Simulation summary

Calculations on N on Te's site in Cu2HgSiTe2S2 in C2 with r²SCAN with HSE06 band edges yield an acceptor ionization energy (1-/0) of 0.02 eV and a (1-/0) acceptor level below the conduction band of 0.99 eV. With HSE, we obtain for Sb on Si's site next to Sb on Si's site in diamond cubic Si in Fd-3m a (1+/2+) double donor level above the valence band of 0.88 eV, a (1+/2+) double donor level below the conduction band of 0.26 eV, a (0/1+) donor level above the valence band of 1.09 eV and a donor ionization energy (0/1+) of 0.06 eV. With r²SCAN, we obtain for a F(O)-Zr(Hf) pair in ferroelectric orthorhombic hafnium dioxide (remark: some electrons of F_O–Zr_Hf(-3) may be the host's own) a (3-/0) transition level above the valence band of 4.55 eV. Calculations on the C(O) defect in O9 Te4 in R-3, #148 (18f (0.03, 0.77, 0.55)) with HSE yield a (3+/4+) transition level above the valence band of 1.91 eV, a (3+/4+) transition level below the conduction band of 1.67 eV, a (2+/3+) triple donor level above the valence band of 2.27 eV, a (2+/3+) triple donor level below the conduction band of 1.31 eV, a (1+/2+) double donor level above the valence band of 2.35 eV and a (1+/2+) double donor level below the conduction band of 1.22 eV.